[r2SCAN+rVV10] InSbO2F4 (space group P21/c): unit cell volume = 410.6 Å³, number of formula units Z = 4
[Stillinger-Weber (force field)] monoclinic Zn6TeS2Se3 (space group C2, monoclinic): cell volume V = 547.7 Å³, number of formula units Z = 2
[DFT-r2SCAN] cubic MgRh6Ir (space group Fm-3m, cubic): unit cell volume (Z = 4) = 444.8 Å³, volume per atom = 13.90 Å³
[PET-OMat-S (machine-learned potential)] tetragonal Nb8Cr (space group I4/mmm, tetragonal): unit-cell volume (Z = 2) = 316.7 Å³
[HSEsol] tetragonal HgZnSn2Bi4 (space group I-4, tetragonal): unit cell volume = 563.1 Å³, number of atoms in the cell = 16, volume per atom = 35.19 Å³
[PET-OMat-S+D3(BJ) (machine-learned potential)] trigonal W4S7Se (space group P3m1, trigonal): cell volume = 214.8 Å³, number of formula units Z = 1
[MS2] hexagonal Zr5Ge3 (space group P63/mcm, hexagonal): volume of the conventional unit cell (16 atoms) = 312.2 Å³
[DFT-r2SCAN] Ti3GeN (space group Cmcm): unit cell volume (Z = 4) = 267.2 Å³, volume per atom = 13.36 Å³